DFT results

With r2SCAN+rVV10, we obtain for Pd2SnRuTe6 in Pm, monoclinic a formation energy per atom of -0.4 eV atom⁻¹.
Calculations on Gd3RuO7 in Cmcm, orthorhombic with HSE06 yield a calculated energy gap of 2.3 eV.
With r2SCAN, we obtain for Pd6Au5Al in Cmmm, orthorhombic an orbital-resolved DOS at E_F for Pd 4d (eV⁻¹ per Pd atom) of 0.23, an orbital-resolved DOS at E_F for Au 5d (eV⁻¹ per Au atom) of 0.12 and an orbital-resolved DOS at E_F for Al 3p (eV⁻¹ per Al atom) of 0.24.
Calculations on BaMg2Pt in R3m with MS-PBEl (remark: doubtful: it includes the strain energy of another functional's geometry) yield a formation energy per atom of -0.5 eV atom⁻¹.
With r2SCAN, we obtain for the (10-10) face of ThAu2 in P6/mmm, hexagonal (a half-occupied layer of Au termination above Th) an E_vac − E_F of 3.9 eV.
Calculations on the BaPdS2(010) (Cmcm)/WSe2(0001) (P63/mmc) interface with r2SCAN+rVV10 with HSE06 band edges yield a VBO (BaPdS2 − WSe2) of 0.484 eV and a CBO (BaPdS2 − WSe2) of 0.271 eV.
Calculations on AlGa3P2Sb2 in C2 (-3% biaxial strain in the (100) plane) with PBEsol yield an elastic strain energy of 15.15 meV/atom and a direction-averaged in-plane stress σ_ip (positive for tension) of -3.492 GPa.
With the study of a defect (r2SCAN+rVV10, against HSE06's band edges, with one trapped carrier's self-interaction removed), we obtain for a substitutional Zr impurity at the Ta site (Zr_Ta) in TaOBr3 in C2/m, monoclinic a mid-gap defect formation energy in the most favourable chemical-potential limit of 1.42 eV.
With r2SCAN, we obtain for Pd4PtCu3 in Immm, orthorhombic an average Bader charge of Pd of -0.09 e, an average Bader charge of Pt of -0.38 e and an average Bader charge of Cu of 0.25 e.
Calculations on Y2Pd3AuAl4 in P-4m2, tetragonal with r2SCAN yield an Y-site V_zz of 3.22 ×10²¹ V/m² and an asymmetry parameter η of the Y EFG tensor of 0.14.
Calculations on Ti2Mo8AlNi in P-1, triclinic with PET-OMat-S (machine-learned potential) yield a volume per atom of 15 Å3/atom.
With r2SCAN+rVV10, we obtain for Y5Rh2Te2 in Cmce, orthorhombic a plasma frequency ω_p of 1.48 eV, an rms band velocity at the Fermi level of 2.22 ×10⁵ m/s, a resistivity–mean free path product (ρλ) of 55.7 ×10⁻¹⁶ Ω m², a lowest free-carrier plasma energy of 1.02 eV, a ħω_p (max) of 1.71 eV and a ρλ along the most favorable axis of 44.6 ×10⁻¹⁶ Ω m².
Calculations on C14H9IN2 in P-1 with r2SCAN+rVV10 yield a K/G of 2.92, a longitudinal sound velocity of 3.11 km s⁻¹, a transverse elastic wave velocity v_t of 1.51 km s⁻¹, a v_m of 1.69 km s⁻¹, a θ_D of 226 K and a κ_ph,min of 0.68 W/(m K).
With PET-OMat-S (machine-learned potential), we obtain for Ge3STe2 in Cm, monoclinic a volume per atom of 26 Å3/atom.
Calculations on LaRh2Al5 in Immm with r2SCAN yield a La-site V_zz of 15.1 ×10²¹ V/m², an asymmetry parameter η of the La EFG tensor of 0.14, an unsigned quadrupole coupling constant (QCC) of La of 75.1 MHz, a highest zero-field quadrupole resonance frequency of the La nuclei of 16.1 MHz, a Rh-site V_zz of 1.69 ×10²¹ V/m² and an asymmetry parameter η of the Rh EFG tensor of 0.26.
With r2SCAN+rVV10, we obtain for C16H28Cl2N4NiO8 in P-1, triclinic a formation energy per atom of -0.2 eV atom⁻¹.